orthorhombic PdNi$_3$Si$_4$ (Amm2)
functional: SevenNet-0 (machine-learned potential)
volume of the unit cell: 197.8 Å³
number of formula units Z: 2

monoclinic Zn$_8$Sn$_3$GeO$_{16}$ (Cm)
functional: rigid-ion Morse (force field)
cell volume V: 617.1 Å³
number of atoms in the cell: 56

β-BeO
functional: MS-B86bl
conventional cell volume: 58.54 Å³
number of atoms in the cell: 8
volume per atom: 7.318 Å³

monoclinic WP$_4$ (C2/m)
functional: vdW-DF3-opt1
cell volume V (10 atoms): 164.0 Å³
volume per atom: 16.40 Å³

rhombohedral YAl$_3$Ge$_3$ (R-3)
functional: DFT-r2SCAN
volume of the conventional unit cell (hexagonal axes, Z = 6): 919.4 Å³

rhombohedral Ca$_4$RhAg$_2$ (R-3m)
functional: DFT-r2SCAN
cell volume (hexagonal axes): 555.9 Å³
number of atoms in the cell: 21
volume per atom: 26.47 Å³

beta-NaFeO$_2$
functional: RPBE
volume of the conventional unit cell: 231.2 Å³
number of atoms in the cell: 16

IrPtPd4Au2 (I4/mmm)
functional: DFT-r2SCAN
cell volume V: 247.3 Å³
number of formula units Z: 2

cubic ZrPd$_2$Mg (Fm-3m)
functional: HSE12
unit cell volume: 276.1 Å³
number of atoms in the cell: 16

Sn (Cmcm)
functional: DFT-PBEsol
unit cell volume: 903.9 Å³
number of atoms in the cell: 24

cubic CrF$_3$ (Pm-3m)
functional: r2SCAN+U
conventional cell volume (4 atoms): 55.36 Å³

InAlO3 (Pnma)
functional: DFT-HSE06
volume of the conventional unit cell: 194.8 Å³
number of atoms in the cell: 20
volume per atom: 9.740 Å³